Crystal & Symmetry & Case & Functional & Remark & Result \\
\hline
L21 MnFe$_2$Al & - & Al-site Pt, Pt doping level: 12.5% & optB86b-vdW & not the ground state & D(E) averaged from about 0.4 eV below to about 0.4 eV above E$_F$ 1.091 states/eV per atom; spin polarisation near the Fermi level 58.58 %; net magnetic moment of the simulation cell (spin only) 18.41 μB; highest spin magnetic moment among all atomic sites 2.197 μB \\
La$_2$CuSi$_2$ & C2/m & Si-site Sb (3-fold site), 1 of 12 replaced & hybrid DFT (HSE06) & - & D(E) averaged from about 0.4 eV below to about 0.4 eV above E$_F$ 0.496 states/eV per atom \\
Zr$_4$Ni$_4$LiAg & P4/m & - & DFT (PBEsol) & - & D(E) averaged from about 0.4 eV below to about 0.4 eV above E$_F$ 0.758 states/eV per atom \\
Li$_2$Sn$_3$GeTe$_6$ & C2/m & - & TASK & - & D(E) averaged from about 0.4 eV below to about 0.4 eV above E$_F$ 0.323 states/eV per atom \\
SnTe2 & Pa-3 & started as Pbca & r2SCAN+rVV10 & doubtful & D(E) averaged from about 0.4 eV below to about 0.4 eV above E$_F$ 0.543 states/eV per atom \\
ScTe & P6$_3$/mmc & Sc-site Sn, Sn doping level: 6.25% & DFT (r2SCAN) & - & D(E) averaged from about 0.4 eV below to about 0.4 eV above E$_F$ 0.640 states/eV per atom \\
TiCo$_2$Ni$_3$Al$_4$ & P4mm & Al-site Pb (site 3 of 4), 1 of 16 replaced & r2SCAN+rVV10+SOC & - & D(E) averaged from about 0.4 eV below to about 0.4 eV above E$_F$ 0.646 states/eV per atom \\
Nb$_2$V$_2$Pt & P2/m & 1/1 superlattice & WC & - & D(E) averaged from about 0.4 eV below to about 0.4 eV above E$_F$ 1.167 states/eV per atom \\
ZrCoSi & Pnma & -3% (100) biaxial strain & DFT (r2SCAN) & - & D(E) averaged from about 0.4 eV below to about 0.4 eV above E$_F$ 0.627 states/eV per atom; energy difference ΔE with respect to the unstrained lattice 30.95 meV per atom; half-trace of the in-plane stress tensor (compression negative) -11.47 GPa \\
Co$_3$GaAl$_2$ & P4/mmm & - & DFT (r2SCAN) & - & D(E) averaged from about 0.4 eV below to about 0.4 eV above E$_F$ 0.501 states/eV per atom \\
ZrTiCuAu3 & Imm2 & - & DFT (PBEsol) & - & D(E) averaged from about 0.4 eV below to about 0.4 eV above E$_F$ 0.591 states/eV per atom; spin polarisation near the Fermi level 20.01 %; highest spin magnetic moment among all atomic sites 0.460 μB; ΔE$_{mix}$ vs. P4mm Zr$_2$CuAu$_3$ and P4mm Ti$_2$CuAu$_3$ 8.478 meV per atom \\
W$_2$Mo$_3$N$_5$ & P$\bar{6}$m2 & N-site P (site 1 of 3), P doping level: 20% & SCAN & - & D(E) averaged from about 0.4 eV below to about 0.4 eV above E$_F$ 0.568 states/eV per atom \\